Compound	Symmetry	Functional	Result
AgTaSb2Te6	P-3	r2SCAN+rVV10	cell volume V (Z = 8) 2430 Å³
AuCl6CuK2	P21	r2SCAN+rVV10	conventional cell volume 492.8 Å³; number of atoms in the cell 20
Mo2Nb3Ti2	C2/m	r2SCAN	unit cell volume 236.7 Å³; number of atoms in the cell 14
BaCuLaSe3	Pnma	r2SCAN+rVV10	volume of the unit cell 661.4 Å³; number of formula units Z 4